Computed values

C22H22MnN8O6S2 in P-1 was studied in r²SCAN+rVV10 shifted to the HSE06 gap, where its static refractive index n(0) equals 1.69, its optical dielectric constant equals 2.85, its refractive index n (λ = 589 nm) equals 1.72, its static electronic birefringence equals 0.114, its birefringence (λ = 589 nm) equals 0.130 and its V-number equals 30.

Within r²SCAN+rVV10 shifted to the HSE06 gap, RbTmSiSe4 in P21/m is found to have a static refractive index n(0) of 2.31, an optical dielectric constant of 5.32, a refractive index n (λ = 589 nm) of 2.42, a static electronic birefringence of 0.106, a birefringence (λ = 589 nm) of 0.137 and a V-number of 15.

Within r²SCAN shifted to the HSE06 gap + SOC, tetragonal lead zirconium oxide PbZrO3 in I4/mcm, tetragonal is found to have a static refractive index n(0) of 2.44, an optical dielectric constant of 5.94, a refractive index n (λ = 589 nm) of 2.56, a static electronic birefringence of 0.038, a birefringence (λ = 589 nm) of 0.031 and a V-number of 15. In the lab, PbZrO3 (Pbam) shows a refractive index of 2.18 (at 589 nm, middle principal value) and an electronic permittivity of 4.8.

tetragonal Al2S3 was studied in r²SCAN shifted to the HSE06 gap, where its static refractive index n(0) equals 2.36, its optical dielectric constant equals 5.58, its refractive index n (λ = 589 nm) equals 2.45, its static electronic birefringence equals 0.009, its birefringence (λ = 589 nm) equals 0.011 and its energy at which direct absorption first reaches 1 per micrometre equals 3.95 eV.

triclinic C22H24Eu2O16 in P-1, triclinic was studied in r²SCAN+rVV10 shifted to the HSE06 gap, where its static refractive index n(0) equals 1.68, its optical dielectric constant equals 2.83, its refractive index n (λ = 589 nm) equals 1.74, its static electronic birefringence equals 0.212, its birefringence (λ = 589 nm) equals 0.263 and its energy at which direct absorption first reaches 1 per micrometre equals 2.54 eV.

monoclinic cesium sodium indium bromide Cs3NaIn2Br6 in C2/m, monoclinic was studied in r²SCAN+rVV10 shifted to the HSE06 gap, where its static refractive index n(0) equals 1.86, its optical dielectric constant equals 3.46, its refractive index n (λ = 589 nm) equals 1.93, its static electronic birefringence equals 0.023, its birefringence (λ = 589 nm) equals 0.019 and its V-number equals 17.

Within r²SCAN+rVV10 shifted to the HSE06 gap, orthorhombic CdH2SCl2 in Cmc21, orthorhombic is found to have a static refractive index n(0) of 1.85, an optical dielectric constant of 3.41, a refractive index n (λ = 589 nm) of 1.88, a static electronic birefringence of 0.069, a birefringence (λ = 589 nm) of 0.073 and a V-number of 33.

monoclinic silver chromium hafnium sulfide AgCrHfS4 in P2, monoclinic was studied in r²SCAN shifted to the HSE06 gap, where its static refractive index n(0) equals 2.85, its optical dielectric constant equals 8.13, its refractive index n (λ = 589 nm) equals 3.35, its static electronic birefringence equals 0.220, its birefringence (λ = 589 nm) equals 0.463 and its energy at which direct absorption first reaches 1 per micrometre equals 2.19 eV.

Within r²SCAN+rVV10 shifted to the HSE06 gap, triclinic C16H11N4O3Re in P-1, triclinic is found to have a static refractive index n(0) of 1.95, an optical dielectric constant of 3.82, a refractive index n (λ = 589 nm) of 2.06, a static electronic birefringence of 0.311, a birefringence (λ = 589 nm) of 0.380 and an energy at which direct absorption first reaches 1 per micrometre of 2.70 eV.

Within r²SCAN+rVV10 shifted to the HSE06 gap, monoclinic AuRbGeS3 in C2/m, monoclinic is found to have a static refractive index n(0) of 2.20, an optical dielectric constant of 4.84, a refractive index n (λ = 589 nm) of 2.31, a static electronic birefringence of 0.222, a birefringence (λ = 589 nm) of 0.254 and an energy at which direct absorption first reaches 1 per micrometre of 2.85 eV.

Within r²SCAN+rVV10 shifted to the HSE06 gap, monoclinic HgTeI in C2/m, monoclinic is found to have a static refractive index n(0) of 2.90, an optical dielectric constant of 8.39, a refractive index n (λ = 589 nm) of 3.41, a static electronic birefringence of 0.537, a birefringence (λ = 589 nm) of 0.812 and an energy at which direct absorption first reaches 1 per micrometre of 1.65 eV.

cubic actinium gold scandium oxide AcAu3Sc4O12 in Im-3, cubic was studied in r²SCAN shifted to the HSE06 gap, where its static refractive index n(0) equals 2.26, its optical dielectric constant equals 5.11, its refractive index n (λ = 589 nm) equals 2.34, its V-number equals 21, its energy at which direct absorption first reaches 1 per micrometre equals 3.54 eV and its calculated optical absorption onset relative to E_g equals 0.19 eV.